{"formula": "monoclinic NiPS3 (001) with a λ-LaBO3 (011) overlayer", "xc": "r2SCAN+rVV10 with HSE06 band edges", "valence band offset (LaBO3 relative to NiPS3) [eV]": 0.48, "conduction band offset (LaBO3 relative to NiPS3) [eV]": 4.22}
{"formula": "cubic RbBr (100) with a cubic K2SnCl6 (100) overlayer", "xc": "r2SCAN+rVV10 with HSE06 band edges", "valence band offset (K2SnCl6 relative to RbBr) [eV]": -0.374, "conduction band offset (K2SnCl6 relative to RbBr) [eV]": -2.04}
{"formula": "trigonal Te (10-10) with a monoclinic Lu2WO6 (001) overlayer", "xc": "r2SCAN+rVV10 with HSE06 band edges", "valence band offset (Lu2WO6 relative to Te) [eV]": -3.05, "conduction band offset (Lu2WO6 relative to Te) [eV]": 1.28}
{"formula": "wurtzite-stannite Cu2CdSiS4 (010) with a cubic BeSe (111)A overlayer", "xc": "r2SCAN+rVV10 with HSE06 band edges", "valence band offset (BeSe relative to Cu2CdSiS4) [eV]": 0.41, "conduction band offset (BeSe relative to Cu2CdSiS4) [eV]": 1.38}
{"formula": "R-3m KYS2(0001) on I41/amd TbPO4(100)", "xc": "r2SCAN+rVV10 with HSE06 band edges", "remark": "4f levels left out", "valence band offset (KYS2 relative to TbPO4) [eV]": 5.85, "conduction band offset (KYS2 relative to TbPO4) [eV]": 1.19}
{"formula": "Cmc21 BaZnF4(010) on F-43m InP(110)", "xc": "r2SCAN+rVV10 with HSE06 band edges", "valence band offset (BaZnF4 relative to InP) [eV]": -4.56, "conduction band offset (BaZnF4 relative to InP) [eV]": 1.22}
{"formula": "I-42d CdSnAs2(110) on F-43m BAs(110)", "xc": "r2SCAN+rVV10 with HSE06 band edges", "valence band offset (CdSnAs2 relative to BAs) [eV]": -0.06, "conduction band offset (CdSnAs2 relative to BAs) [eV]": -1.63}
{"formula": "hexagonal Al4SiC4 (10-10) with an orthorhombic SrZnO2 (100) overlayer", "xc": "r2SCAN+rVV10 with HSE06 band edges", "valence band offset (SrZnO2 relative to Al4SiC4) [eV]": -0.51, "conduction band offset (SrZnO2 relative to Al4SiC4) [eV]": 1.41}
{"formula": "cubic GaAs (111)B with a β-Mg2Si (111) overlayer, fit 2", "xc": "r2SCAN+rVV10 with HSE06 band edges", "valence band offset (Mg2Si relative to GaAs) [eV]": -0.612, "conduction band offset (Mg2Si relative to GaAs) [eV]": -1.38}
{"formula": "cubic Si (100) with a tetragonal Sr4P2O (001) overlayer", "xc": "r2SCAN+rVV10 with HSE06 band edges", "valence band offset (Sr4P2O relative to Si) [eV]": -0.22, "conduction band offset (Sr4P2O relative to Si) [eV]": 0.57}
{"formula": "cubic CdS (110) with a tetragonal InGaP2 (100) [zincblende (110)] overlayer", "xc": "r2SCAN+rVV10 with HSE06 band edges", "remark": "not checked against measurements", "valence band offset (InGaP2 relative to CdS) [eV]": 0.97, "conduction band offset (InGaP2 relative to CdS) [eV]": 0.65}
{"formula": "monoclinic Ba2ZnO3 (001) with a cubic BaSnO3 (100) overlayer", "xc": "r2SCAN+rVV10 with HSE06 band edges", "valence band offset (BaSnO3 relative to Ba2ZnO3) [eV]": -0.0284, "conduction band offset (BaSnO3 relative to Ba2ZnO3) [eV]": -1.91}
{"formula": "tetragonal AlGaAs2 (112) [zincblende (110)] with an orthorhombic Bi2MoO6 (100) overlayer", "xc": "r2SCAN+rVV10 with HSE06 band edges", "valence band offset (Bi2MoO6 relative to AlGaAs2) [eV]": -2.73, "conduction band offset (Bi2MoO6 relative to AlGaAs2) [eV]": -1.43}
{"formula": "cubic GaN (110) with a cubic BP (110) overlayer", "xc": "r2SCAN+rVV10", "valence band offset (BP relative to GaN) [eV]": 1.86}
{"formula": "tetragonal Pb2ZrTiO6 (110) [perovskite (100)] with a cubic AgBr (100) overlayer", "xc": "r2SCAN+rVV10 with HSE06 band edges", "valence band offset (AgBr relative to Pb2ZrTiO6) [eV]": 0.907}
{"formula": "B3 BeTe (110) with an orthorhombic SrCO3 (001) overlayer", "xc": "r2SCAN+rVV10 with HSE06 band edges", "valence band offset (SrCO3 relative to BeTe) [eV]": -2.66, "conduction band offset (SrCO3 relative to BeTe) [eV]": 1.36}